First-principles data

Crystal  Space group  Method  Conventional cell volume [Å³]  Number of atoms in the cell
Ag3 Zn4  I4/mmm, tetragonal  PBEsol  210.7  14